{"compound": "Nd2(C3H2O6)3·6H2O", "space_group": "R32", "method": "r2SCAN+rVV10", "remark": "4f levels left out", "hull distance [meV per atom]": 69, "density [g/cc]": 2.37}
{"compound": "Mg2MnMoO6", "space_group": "P1", "method": "r2SCAN+U", "hull distance [meV per atom]": 50, "density [g/cc]": 4.67}
{"compound": "La2AtBr5", "space_group": "Pm", "method": "r2SCAN+rVV10", "hull distance [meV per atom]": 14, "density [g/cc]": 5.63, "formation energy per atom including spin-orbit coupling [eV/atom]": -2.125}
{"compound": "KTaTeO6", "space_group": "P-31c", "method": "r2SCAN meta-GGA", "hull distance [meV per atom]": 62, "cohesive energy [eV/atom]": 5.19, "density [g/cc]": 5.15, "formation energy per atom including spin-orbit coupling [eV/atom]": -2.054}
{"compound": "Na4Ca2SiAs4", "space_group": "Cc", "method": "r2SCAN+rVV10", "hull distance [meV per atom]": 0.0, "cohesive energy [eV/atom]": 3.21, "density [g/cc]": 3.11}
{"compound": "HoZnAsO", "space_group": "P4/nmm", "method": "r2SCAN meta-GGA", "remark": "4f levels left out", "hull distance [meV per atom]": 0.0, "density [g/cc]": 7.88}
{"compound": "RbNaTl2Br8", "space_group": "I-4", "method": "r2SCAN+rVV10", "hull distance [meV per atom]": 23, "cohesive energy [eV/atom]": 2.56, "density [g/cc]": 4.70, "formation energy per atom including spin-orbit coupling [eV/atom]": -1.003}
{"compound": "CsNI", "space_group": "C2/m", "method": "r2SCAN+rVV10", "hull distance [meV per atom]": 72, "cohesive energy [eV/atom]": 3.49, "density [g/cc]": 3.23, "formation energy per atom including spin-orbit coupling [eV/atom]": -1.136}
{"compound": "C14H12F2MgO6", "space_group": "P2_1/c", "method": "r2SCAN+rVV10", "hull distance [meV per atom]": 216, "cohesive energy [eV/atom]": 5.14, "density [g/cc]": 1.65}
{"compound": "RbLiTcBr6", "space_group": "P-31c", "method": "r2SCAN+rVV10", "hull distance [meV per atom]": 70, "cohesive energy [eV/atom]": 3.15, "density [g/cc]": 3.75}
{"compound": "Cs3KTl2H6", "space_group": "P-3m1", "method": "r2SCAN+rVV10", "hull distance [meV per atom]": 0.0, "cohesive energy [eV/atom]": 2.06, "density [g/cc]": 4.80, "formation energy per atom including spin-orbit coupling [eV/atom]": -0.232}
{"compound": "cubic barium difluoride", "space_group": "Fm-3m", "method": "r2SCAN meta-GGA", "hull distance [meV per atom]": 0.0, "cohesive energy [eV/atom]": 5.45, "density [g/cc]": 4.90, "observed": "cohesive energy = 5.31 eV per atom (heats of formation), density = 4.88 g/cm³ (single crystal)"}
{"compound": "ordered GeTe0.8S0.2", "space_group": "Imm2", "method": "r2SCAN+rVV10", "hull distance [meV per atom]": 73, "cohesive energy [eV/atom]": 3.38, "density [g/cc]": 5.82, "formation energy per atom including spin-orbit coupling [eV/atom]": -0.036}
{"compound": "γ-Ge3N4", "space_group": "Fd-3m", "method": "r2SCAN meta-GGA", "hull distance [meV per atom]": 108, "cohesive energy [eV/atom]": 4.46, "density [g/cc]": 6.56, "observed": "density = 6.57 g/cm³ (γ, spinel)"}
{"compound": "KCaScCl6", "space_group": "P-31c", "method": "r2SCAN+rVV10", "hull distance [meV per atom]": 4, "cohesive energy [eV/atom]": 4.27, "density [g/cc]": 2.15}
{"compound": "LiGaUCl6", "space_group": "P-31c", "method": "r2SCAN+U", "hull distance [meV per atom]": 115, "density [g/cc]": 3.43}
{"compound": "SiO2", "space_group": "Pm-3m", "method": "r2SCAN meta-GGA", "hull distance [meV per atom]": 25, "cohesive energy [eV/atom]": 6.45, "density [g/cc]": 1.42, "observed": "SiO2 (hexagonal): density = 2650 kg/m³ (298 K); SiO2 (α): cohesive energy = 1851 kJ/mol (0 K, from formation enthalpies)"}
{"compound": "FePaF6", "space_group": "Immm", "method": "r2SCAN+U", "hull distance [meV per atom]": 65, "density [g/cc]": 4.28, "formation energy per atom including spin-orbit coupling [eV/atom]": -3.497}
{"compound": "magnesium monoxide", "space_group": "Ibam", "method": "r2SCAN meta-GGA", "hull distance [meV per atom]": 91, "cohesive energy [eV/atom]": 5.16, "density [g/cc]": 2.96, "observed": "MgO (Fm-3m): cohesive energy = 1013 kJ/mol, or 5.25 eV per atom (sum over several changes of state); MgO (magnesia, Fm-3m): density = 3.58 g/cm³"}
{"compound": "Na3LiCoTeO6", "space_group": "C2", "method": "r2SCAN+U", "hull distance [meV per atom]": 0.0, "density [g/cc]": 4.56, "formation energy per atom including spin-orbit coupling [eV/atom]": -1.757}
{"compound": "C10H10Cu2O12", "space_group": "P2_1/c", "method": "r2SCAN+rVV10", "hull distance [meV per atom]": 126, "cohesive energy [eV/atom]": 4.97, "density [g/cc]": 2.26}
{"compound": "BaCu2O3", "space_group": "Cmmm", "method": "r2SCAN meta-GGA", "hull distance [meV per atom]": 11, "cohesive energy [eV/atom]": 4.55, "density [g/cc]": 5.79}
{"compound": "LiAcBiH", "space_group": "P3m1", "method": "r2SCAN meta-GGA", "hull distance [meV per atom]": 0.0, "cohesive energy [eV/atom]": 3.37, "density [g/cc]": 8.33, "formation energy per atom including spin-orbit coupling [eV/atom]": -0.929}
{"compound": "LuB12H12", "space_group": "C2/c", "method": "r2SCAN meta-GGA", "hull distance [meV per atom]": 0.0, "cohesive energy [eV/atom]": 4.53, "density [g/cc]": 2.11}